DFT results

YSc2Te4, slab cut parallel to the (001) plane, ca. 13 Å thick, in the ordered crystal's own setting, outermost Te sites occupied by S by DFT (r2SCAN) => workfunction 4.3 eV